First-principles data

orthorhombic LuVPO (No. 51); r2SCAN+D3(BJ); unit cell volume (8 atoms) 133.4 Å³
tetragonal NaLiTeO4 (No. 82); B3LYP; unit cell volume (14 atoms) 235.7 Å³
SnSiO4 (P21/c); GGA-PBE; conventional cell volume 121.6 Å³; number of atoms in the cell 12; volume per atom 10.13 Å³
cubic La3NiO (No. 221); MACE-MPA-0 (machine-learned potential); unit-cell volume 122.4 Å³; number of formula units Z 1
tetragonal CuBe4O5 (No. 131); r2SCAN+U; volume of the unit cell (Z = 2) 151.2 Å³
orthorhombic Gd2O3 (No. 62); r²SCAN; conventional cell volume (Z = 4) 297.2 Å³
tetragonal NaMg2GaTe4 (No. 82); r2SCAN+rVV10; unit cell volume 537.3 Å³; number of formula units Z 2; volume per atom 33.58 Å³
triclinic C14H14Br4O5 (No. 2); r2SCAN+rVV10; cell volume (74 atoms) 836.2 Å³
SiO2 (C2); rigid-ion Morse (force field); unit-cell volume 428.5 Å³; number of atoms in the cell 24; volume per atom 17.85 Å³
trigonal HfZrPtSe6 (No. 156); optB88-vdW; unit-cell volume (9 atoms) 220.4 Å³
monoclinic Cs10Cu2Te2Se5 (No. 8); GGA-PBE; unit-cell volume (38 atoms) 1968 Å³; volume per atom 51.80 Å³
rhombohedral B13P2 (No. 166); GGA-PBEsol; unit cell volume (hexagonal axes) 399.1 Å³; number of formula units Z 3
PoO2 (Fm-3m); r²SCAN; cell volume V 162.1 Å³; number of formula units Z 4; volume per atom 13.51 Å³
monoclinic Sn6As5 (No. 12); r2SCAN+rVV10; unit cell volume (Z = 2) 566.5 Å³
trigonal Cd3SSe2 (No. 156); GGA-PBEsol; volume of the unit cell (Z = 1) 161.0 Å³
hexagonal InAlO3 (No. 194); PET-MAD-S 1.6 (machine-learned potential); volume of the conventional unit cell (Z = 2) 108.7 Å³; volume per atom 10.87 Å³